Task: estimate the r2SCAN+rVV10 shifted to the HSE06 gap result for Cs2Li2HfSe4 [C222].
Answer: refractive index at long wavelengths 2.06, electronic permittivity 4.24, refractive index at 589 nm 2.15, birefringence at long wavelengths 0.011, birefringence at 589 nm 0.010 and Abbe number 16

Q: What does DFT-r2SCAN give for a (10-10)-oriented KTaSb2O6 surface [P-3m1]?
A: The surface ionization energy is 5.52 eV.

Task: estimate the the study of a defect (r2SCAN+rVV10, against HSE06's band edges) result for an interstitial magnesium atom in Ag2GeSe2S [Cmc2_1].
Answer: defect's formation energy in mid-gap, under the growth that favours it 1.77 eV and interstitial's formation energy in mid-gap, from its element -1.20 eV

Task: estimate the PBEsol+DMFT result for a neutral Co vacancy (site 1 of 3) in VCo7 [P-6m2] (24-atom cell).
Answer: largest lasting moment of a d shell in the paramagnet 0.558 μB and largest instantaneous moment of a d shell 1.894 μB

Q: What does r2SCAN+rVV10 with HSE06 band edges give for substitutional manganese on the tin site in ZnSnSbAs [Cc] (at the defect's most favorable μ limit) (remark: further charges may be stable)?
A: The formation energy with Fermi level at valence band top (charge -2) is 1.43 eV.

Task: estimate the DFT-PBEsol result for RbMg4P2As [P4/mmm].
Answer: lowest optical phonon at the zone centre (negative if imaginary) 33.47 cm⁻¹, mean electronic relative permittivity 7.002 and long-wavelength refractive index (mean over directions) 2.646

Q: What does r2SCAN, with independent particles give for Sr2RuTaO6 [C2/m]?
A: The film's extinction coefficient k at 365 nm is 0.85 and the film's refractive index n at 365 nm is 2.56.

Task: estimate the r2SCAN+rVV10 result for gallium(III) selenide [P6_122].
Answer: mean Bader charge (Ga) 1.08 e and mean Bader charge (Se) -0.72 e

Q: What does r2SCAN+rVV10 give for monolayer GeS on Nb(110) (remark: the sheet didn't stay whole)?
A: The unrelaxed work of separation is 4.66 J/m², the work function of the contact is 4.72 eV and the change of vacuum level on adding the sheet is -0.249 eV.

Q: What does DFT-PBEsol give for CePt12 intermetallic [I4/mmm]?
A: The shear modulus is 43 GPa and the Young's modulus is 121 GPa.

Q: What does r2SCAN+rVV10 give for CsEr6CI12 [R-3]?
A: The bulk over shear modulus is 1.45, the longitudinal sound speed is 2.65 km/s, the transverse sound speed is 1.59 km/s, the mean sound speed is 1.76 km/s, the Debye temperature is 159 K and the minimum lattice thermal conductivity is 0.30 W/(m K).

Task: estimate the DFT-HSE06 result for HgZn2CdSSe3 [Cm] (-1.5% equibiaxial strain in (001)).
Answer: calculated band gap 1.29 eV

Q: What does r2SCAN+U give for manganese iron tungsten oxide (Mn2FeWO6) [P1]?
A: The elastic constant (C11) is 263 GPa, the elastic constant (C12) is 141 GPa, the elastic constant (C13) is 109 GPa, the elastic constant (C22) is 229 GPa, the elastic constant (C23) is 96.5 GPa and the elastic constant (C33) is 193 GPa.

Q: What does DFT-r2SCAN give for Y5As4S [Immm]?
A: The permittivity at 633 nm (ε1) is 9.4 and the permittivity at 633 nm (ε2) is 5.8.

Task: estimate the DFT-HSE06 result for ZnAl2GeN4 [I-42m] (temperature: 300).
Answer: lattice thermal conductivity along c at 300 K by the Boltzmann equation in HSE06 76.32 W/(m K)

Q: What does r2SCAN+rVV10 shifted to the HSE06 gap give for tungsten molybdenum telluride (WMo2Te6) [P-6m2]?
A: The refractive index at 589 nm (across c) is 5.22 and the refractive index at 589 nm (along c) is 3.79.